First-principles data

Within mBEEF, SSc2Se2 (Immm) is found to have a volume of the unit cell of 238.7 Å³ and a number of atoms in the cell of 10.
Within rev-vdW-DF2, MoSe4Sn (P-6m2) is found to have a volume of the unit cell (6 atoms) of 137.8 Å³.
Ca2MoO6Ta (P2_1/m) was studied in r2SCAN+U, where its volume of the unit cell equals 245.2 Å³ and its number of atoms in the cell equals 20.
Al7CoMoW2 (Cm) was studied in r2SCAN+rVV10, where its volume of the unit cell equals 316.0 Å³ and its number of formula units Z equals 2.